- Ni5Ir4 (I4/mmm): r2SCAN volume of the conventional unit cell 222.1 Å³, number of formula units Z 2